DFT results

- rhodplumsite (Rh3Pb2S2): r2SCAN+rVV10 spin polarisation of the current, negative for the minority spin 0.00 %, root-mean-square Fermi velocity 3.42 10⁵ m/s, lowest plasma frequency of any direction 2.79 eV, resistivity times mean free path 22.1 10⁻¹⁶ Ω m², resistivity times mean free path, along the best axis 21.1 10⁻¹⁶ Ω m², resistivity times mean free path, along the worst axis 24.4 10⁻¹⁶ Ω m²
- IrGe2 (space group Cmce): r2SCAN+rVV10 spin polarisation of the current, negative for the minority spin 0.00 %, root-mean-square Fermi velocity 7.06 10⁵ m/s, lowest plasma frequency of any direction 3.18 eV, resistivity times mean free path 14.7 10⁻¹⁶ Ω m², resistivity times mean free path, along the best axis 11.7 10⁻¹⁶ Ω m², resistivity times mean free path, along the worst axis 30.5 10⁻¹⁶ Ω m²
- Dy6MgSc2HfS14 (space group P2/m): r2SCAN+rVV10 spin polarisation of the current, negative for the minority spin 0.00 %, root-mean-square Fermi velocity 5.78 10⁵ m/s, lowest plasma frequency of any direction 0.41 eV, resistivity times mean free path 84.7 10⁻¹⁶ Ω m², resistivity times mean free path, along the best axis 29.6 10⁻¹⁶ Ω m², highest plasma frequency 3.11 eV
- Ag3CdIn4 (space group Amm2): r2SCAN+rVV10 spin polarisation of the current, negative for the minority spin 0.00 %, root-mean-square Fermi velocity 11.13 10⁵ m/s, lowest plasma frequency of any direction 5.79 eV, resistivity times mean free path 12.0 10⁻¹⁶ Ω m², resistivity times mean free path, along the best axis 10.2 10⁻¹⁶ Ω m², resistivity times mean free path, along the worst axis 16.1 10⁻¹⁶ Ω m²
- HfTiC2 (space group R-3m): r²SCAN spin polarisation of the current, negative for the minority spin 0.00 %, lowest plasma frequency of any direction 3.74 eV, highest plasma frequency of any direction 3.89 eV, resistivity times mean free path 25.1 10⁻¹⁶ Ω m², resistivity times mean free path, along the best axis 23.4 10⁻¹⁶ Ω m², resistivity times mean free path, along the worst axis 26.0 10⁻¹⁶ Ω m²
- Sc2SiAs (space group Cmcm): r²SCAN spin polarisation of the current, negative for the minority spin 0.00 %, lowest plasma frequency of any direction 2.31 eV, highest plasma frequency of any direction 3.63 eV, resistivity times mean free path 28.3 10⁻¹⁶ Ω m², resistivity times mean free path, along the best axis 16.7 10⁻¹⁶ Ω m², resistivity times mean free path, along the worst axis 44.2 10⁻¹⁶ Ω m²
- MgHfPd (space group P4/nmm): r²SCAN spin polarisation of the current, negative for the minority spin 0.00 %, lowest plasma frequency of any direction 4.19 eV, highest plasma frequency of any direction 5.52 eV, resistivity times mean free path 12.2 10⁻¹⁶ Ω m², resistivity times mean free path, along the best axis 11.0 10⁻¹⁶ Ω m², resistivity times mean free path, along the worst axis 15.5 10⁻¹⁶ Ω m²
- AgCd3 (space group P-6m2): r²SCAN spin polarisation of the current, negative for the minority spin 0.00 %, lowest plasma frequency of any direction 7.72 eV, highest plasma frequency of any direction 7.77 eV, resistivity times mean free path 11.8 10⁻¹⁶ Ω m², resistivity times mean free path, along the best axis 11.3 10⁻¹⁶ Ω m², resistivity times mean free path, along the worst axis 13.0 10⁻¹⁶ Ω m²